DFT results

Compound & Symmetry & System & Method & Result & observed \\
\hline
ScTi4C4N & I4/m & - & DFT-r2SCAN & density 4.77 g/cm³; energy above competing phases 83 meV/atom; cohesive energy 6.94 eV/atom; states at Fermi level 0.13 per eV per atom & - \\
TbAgSe$_2$ & No. 19 & - & DFT-r2SCAN & density 7.05 g/cm³; energy above competing phases 11 meV/atom & TbAgSe2 (tetragonal, AgYbS2 type, I41md): density = 7.17 g/cm³ (X-ray) \\
SrPt & P63/mmc & - & DFT-r2SCAN & density 8.53 g/cm³; energy above competing phases -27 meV/atom; cohesive energy 4.64 eV/atom; states at Fermi level 0.31 per eV per atom & - \\
CaLa3Co4O12 & Im-3 & - & PBE+U & density 6.37 g/cm³; states at Fermi level 0.10 per eV per atom & - \\
LaMg$_2$Pd & No. 63 & - & r2SCAN+rVV10 & density 5.19 g/cm³; energy above competing phases -26 meV/atom; cohesive energy 3.59 eV/atom; states at Fermi level 0.52 per eV per atom & - \\
LaPtSb & No. 186 & - & DFT-HSE06 & density 10.01 g/cm³ & - \\
NaWF$_6$ & No. 12 & - & r2SCAN+U & density 3.99 g/cm³; energy above competing phases -33 meV/atom & - \\
Li$_2$CuHgSb$_2$ & No. 156 & 2 + 2 superlattice & DFT-PBEsol & density 7.093 g/cm³; mean distance to the nearest neighbour 2.717 Å; lattice constant a 4.403 Å; lattice constant c 14.55 Å; mean distance from Hg to its 7 nearest neighbours 2.824 Å; mean distance from Cu to its 7 nearest neighbours 2.672 Å & - \\
TiCu4Zn & F-43m & - & DFT-r2SCAN & density 7.95 g/cm³; cohesive energy 3.69 eV/atom; states at Fermi level 0.26 per eV per atom & - \\
Sr$_2$C$_7$P & No. 2 & - & DFT-r2SCAN & density 3.11 g/cm³; cohesive energy 6.38 eV/atom; states at Fermi level 0.21 per eV per atom & - \\
Sr$_3$Ga$_2$O$_5$Cl$_2$ & No. 139 & - & DFT-r2SCAN & density 4.99 g/cm³; energy above competing phases 39 meV/atom; cohesive energy 4.97 eV/atom & - \\
YCCl & No. 12 & - & DFT-PBE & density 3.41 g/cm³; energy above competing phases 26 meV/atom; cohesive energy 5.78 eV/atom; states at Fermi level 0.26 per eV per atom & - \\
Sr$_2$Sb$_2$Te & No. 139 & - & DFT-r2SCAN & density 5.38 g/cm³; energy above competing phases 99 meV/atom; cohesive energy 3.39 eV/atom; states at Fermi level 0.20 per eV per atom & - \\
Mn$_2$BeAl & No. 123 & - & DFT-r2SCAN & density 5.08 g/cm³; energy above competing phases 74 meV/atom; cohesive energy 3.64 eV/atom; states at Fermi level 0.54 per eV per atom & - \\
WF$_3$ & No. 204 & - & r2SCAN+U+rVV10 & density 6.66 g/cm³ & - \\
C$_{10}$S$_4$Cl$_4$ & No. 2 & - & r2SCAN+D4 & density 2.07 g/cm³; energy above competing phases 188 meV/atom & - \\
RbTeF$_5$ & No. 46 & - & DFT-r2SCAN & density 3.76 g/cm³; energy above competing phases 7 meV/atom; cohesive energy 3.63 eV/atom & - \\
Ag$_3$Sb$_2$Br$_9$ & No. 143 & - & DFT-r2SCAN & density 4.57 g/cm³; energy above competing phases 30 meV/atom; cohesive energy 2.39 eV/atom & - \\
LiAg & No. 123 & - & DFT-PBEsol & density 6.362 g/cm³; mean distance to the nearest neighbour 2.690 Å; mean distance from Li to its 12 nearest neighbours 2.826 Å; mean distance from Ag to its 12 nearest neighbours 2.826 Å & LiAg (CsCl type, Pm-3m): density = 5.99 g/cm³ \\
ordered Cs$_{0.5}$Na$_{0.5}$F & No. 33 & - & DFT-r2SCAN & density 3.48 g/cm³; cohesive energy 3.68 eV/atom & - \\
MgSn & P4/mmm & - & DFT-PBE & density 4.92 g/cm³; cohesive energy 2.45 eV/atom; states at Fermi level 0.43 per eV per atom & - \\
NaAlB$_2$O$_5$ & No. 9 & - & DFT-r2SCAN & density 2.24 g/cm³; energy above competing phases 56 meV/atom; cohesive energy 6.16 eV/atom & - \\
rock-salt LaSb & Fm-3m & -3% biaxial strain in the (001) plane & DFT-PBEsol & density 6.810 g/cm³; mean distance to the nearest neighbour 3.130 Å; shortest distance from La to its first shell of neighbours 3.130 Å; longest distance from La to its first shell of neighbours 3.245 Å; strain normal to the (001) plane 0.578 % & - \\
Ca$_3$La(BO$_3$)$_3$ & No. 38 & - & DFT-r2SCAN & density 3.55 g/cm³; cohesive energy 6.56 eV/atom & - \\
KCuMnF$_6$ & No. 119 & - & DFT-r2SCAN & density 3.63 g/cm³; energy above competing phases 17 meV/atom; cohesive energy 4.06 eV/atom; states at Fermi level 0.02 per eV per atom & - \\
Sr$_4$Ti$_2$Sb$_2$O$_{11}$ & No. 87 & - & DFT-r2SCAN & density 5.59 g/cm³; cohesive energy 5.58 eV/atom & - \\
Sn$_2$O$_3$ & No. 148 & - & DFT-r2SCAN & density 5.34 g/cm³; cohesive energy 4.63 eV/atom & - \\
In$_5$P$_3$S$_3$ & No. 25 & - & r2SCAN+rVV10 & density 4.39 g/cm³; energy above competing phases 42 meV/atom; cohesive energy 3.51 eV/atom & - \\
Os$_2$Ir$_3$Be$_4$ & No. 139 & - & DFT-r2SCAN & density 16.37 g/cm³; cohesive energy 6.32 eV/atom; states at Fermi level 0.43 per eV per atom & - \\
HgF$_2$ & No. 129 & - & vdW-DF-cx & density 9.71 g/cm³; energy above competing phases 18 meV/atom & - \\
KNiO$_2$ & No. 12 & - & r2SCAN+U+rVV10 & density 4.64 g/cm³; energy above competing phases 19 meV/atom & - \\
CsPO$_3$ & No. 14 & - & DFT-r2SCAN & density 3.77 g/cm³; energy above competing phases -93 meV/atom; cohesive energy 4.97 eV/atom & - \\